DFT results

DFT-PBEsol run on AgCuGa2 [Pmm2] finished: bulk modulus = 100 GPa
HSE06 + SOC run on BaMgGe [P4/nmm], holes finished: Seebeck coefficient at 900 K (doping 1e+18 per cm³) = 32 μV/K, Seebeck coefficient at 900 K (doping 1e+19 per cm³) = 33 μV/K, Seebeck coefficient at 900 K (doping 1e+20 per cm³) = 42 μV/K, Seebeck coefficient at 900 K (doping 1e+21 per cm³) = 46 μV/K
r2SCAN with HSE06's shift run on amorphous Nb31Hf30La26Y13 oxide (remark: a learned potential made the glass) finished: calculated Tauc gap = 4.712 eV, refractive index at 633 nm = 2.094
r2SCAN+rVV10 run on Fr2Sb3 [Fmmm] finished: energy above hull = 18 meV/atom, density = 5.46 g/cm³, formation energy with spin-orbit coupling = -0.462 eV/atom
DFT-r2SCAN run on KMgP₃O₉ [R3] finished: mean Bader charge (K) = 0.91 e, mean Bader charge (Mg) = 1.79 e, mean Bader charge (P) = 3.87 e, mean Bader charge (O) = -1.59 e
r2SCAN+rVV10 run on Sn₆AsSe₃S₂ [C2/m] finished: absorption of a small sphere in water (400 to 700 nm) = 8.5 μm²/μm³, absorption of a small sphere in water (700 to 1350 nm) = 2.7 μm²/μm³
DFT-r2SCAN run on Rb₃Ir₂H₉ [P6₃/mmc] finished: electron effective mass = 1.30 m_e
DFT-r2SCAN run on Bi₄(BO₃)₄(O₂) [P-1] finished: hole mass (at 12° from b) = 0.89 m_e, hole mass (at 16° from the normal to the ab plane) = 2.8 m_e, hole mass (at 13° from the normal to the bc plane) = 3.9 m_e
DFT-r2SCAN run on Ca₂Al₃Ge [Pmm2] finished: interband ε2 (3 eV) = 16, interband ε2 (5 eV) = 5.7
r2SCAN+rVV10 run on Ca₂MgBi₂ [Cmc2₁], calculated at 300 K finished: frequency below which heat is carried in 100 nm grains (50%) = 38 cm-1, frequency below which heat is carried in 100 nm grains (90%) = 93 cm-1
r2SCAN+rVV10 run on AuNpI5 [C2/c] finished: mean Bader charge (Au) = -0.06 e, mean Bader charge (Np) = 1.85 e, mean Bader charge (I) = -0.36 e
r2SCAN+U+rVV10 run on CuSi₂O₅ [Pnma] finished: formation energy = -2.46 eV/atom